D019 Mn3Ga
functional: r2SCAN
resistivity–mean free path product along the worst axis: 19.9 ×10⁻¹⁶ Ω m²
degree of spin polarization of the current: 22 %

Ta2RhPt (P4/mmm)
functional: r2SCAN
resistivity–mean free path product along the worst axis: 7.58 ×10⁻¹⁶ Ω m²

tetragonal Ce2Ni3CuSi4 (P-4m2, no. 115)
functional: r2SCAN
resistivity–mean free path product along the worst axis: 33.1 ×10⁻¹⁶ Ω m²

rhombohedral SrCa2Al9 (R-3m, no. 166)
functional: r2SCAN
resistivity–mean free path product along the worst axis: 16.9 ×10⁻¹⁶ Ω m²

Ni3PdGa3Al (R3)
functional: r2SCAN
resistivity–mean free path product along the worst axis: 22.0 ×10⁻¹⁶ Ω m²

hexagonal CaPdPt3B (P6/mmm, no. 191)
functional: r2SCAN
resistivity–mean free path product along the worst axis: 15.4 ×10⁻¹⁶ Ω m²

orthorhombic PdAg2Al6 (Immm, no. 71)
functional: r2SCAN
resistivity–mean free path product along the worst axis: 10.2 ×10⁻¹⁶ Ω m²

tetragonal HoIrSi3 (I4mm, no. 107)
functional: r2SCAN
resistivity–mean free path product along the worst axis: 21.1 ×10⁻¹⁶ Ω m²

orthorhombic MgRuSi (Pnma, no. 62)
functional: r2SCAN
resistivity–mean free path product along the worst axis: 22.7 ×10⁻¹⁶ Ω m²

CaPd2Si2 (I4/mmm)
functional: r2SCAN
resistivity–mean free path product along the worst axis: 11.6 ×10⁻¹⁶ Ω m²

hexagonal Ca3Au2Pb3 (P-62m, no. 189)
functional: r2SCAN
resistivity–mean free path product along the worst axis: 24.4 ×10⁻¹⁶ Ω m²

orthorhombic Ba3Ge2Si (Pnma, no. 62)
functional: r2SCAN
resistivity–mean free path product along the worst axis: 169 ×10⁻¹⁶ Ω m²

monoclinic RhRuSe4 (P21/c, no. 14)
functional: r2SCAN
resistivity–mean free path product along the worst axis: 30.3 ×10⁻¹⁶ Ω m²

Nd3Pt4 (R-3)
functional: r2SCAN
resistivity–mean free path product along the worst axis: 34.3 ×10⁻¹⁶ Ω m²

CaPdSb (Pnma)
functional: r2SCAN
resistivity–mean free path product along the worst axis: 28.6 ×10⁻¹⁶ Ω m²

Ag5Cl2F5 (P-1)
functional: r2SCAN
resistivity–mean free path product along the worst axis: 793 ×10⁻¹⁶ Ω m²
degree of spin polarization of the current: 21 %

TiPdPtZn (I-4m2)
functional: r2SCAN
resistivity–mean free path product along the worst axis: 87.6 ×10⁻¹⁶ Ω m²

tetragonal LaY2Pt2 (P4/mbm, no. 127)
functional: r2SCAN
resistivity–mean free path product along the worst axis: 18.0 ×10⁻¹⁶ Ω m²

monoclinic TiNb6Mo2 (C2/m, no. 12)
functional: r2SCAN
resistivity–mean free path product along the worst axis: 10.6 ×10⁻¹⁶ Ω m²

rhombohedral NaCu6Se4 (R-3m, no. 166)
functional: r2SCAN
resistivity–mean free path product along the worst axis: 336 ×10⁻¹⁶ Ω m²

NiPtSnO6 (P42nm)
functional: r2SCAN+U
resistivity–mean free path product along the worst axis: 927 ×10⁻¹⁶ Ω m²

BaPdRuO6 (P312)
functional: r2SCAN
resistivity–mean free path product along the worst axis: 147 ×10⁻¹⁶ Ω m²
degree of spin polarization of the current: 100 %

monoclinic Rb2CmO3 (C2/m, no. 12)
functional: r2SCAN
resistivity–mean free path product along the worst axis: 107 ×10⁻¹⁶ Ω m²
degree of spin polarization of the current: 100 %

triclinic Fe7Co4Ga (P-1, no. 2)
functional: r2SCAN
resistivity–mean free path product along the worst axis: 12.7 ×10⁻¹⁶ Ω m²
degree of spin polarization of the current: 76 %

tetragonal Sr2CaAg3Bi4 (P-4m2, no. 115)
functional: r2SCAN+rVV10
resistivity–mean free path product along the worst axis: 350 ×10⁻¹⁶ Ω m²

tetragonal Nb2CoRu5B2 (P4/mbm, no. 127)
functional: r2SCAN
resistivity–mean free path product along the worst axis: 27.7 ×10⁻¹⁶ Ω m²
degree of spin polarization of the current: 16 %

monoclinic Ba5Sn2Bi5 (C2/m, no. 12)
functional: r2SCAN+rVV10
resistivity–mean free path product along the worst axis: 204 ×10⁻¹⁶ Ω m²

La7Pt4Au (Cm)
functional: r2SCAN
resistivity–mean free path product along the worst axis: 34.2 ×10⁻¹⁶ Ω m²

tetragonal Y2Ru5Al9 (I4/mmm, no. 139)
functional: r2SCAN
resistivity–mean free path product along the worst axis: 51.4 ×10⁻¹⁶ Ω m²

monoclinic FeAsO (P21/c, no. 14)
functional: r2SCAN
resistivity–mean free path product along the worst axis: 107 ×10⁻¹⁶ Ω m²

monoclinic Ni3SnSe4 (C2, no. 5)
functional: r2SCAN
resistivity–mean free path product along the worst axis: 146 ×10⁻¹⁶ Ω m²

tetragonal Ba5GaSi2 (I4/mcm, no. 140)
functional: r2SCAN
resistivity–mean free path product along the worst axis: 106 ×10⁻¹⁶ Ω m²
degree of spin polarization of the current: 0.0 %